First-principles data

SnNiPt2 [I4/mmm, tetragonal] | r2SCAN meta-GGA | resistivity times mean free path along worst axis 24.1 ×10⁻¹⁶ Ω m²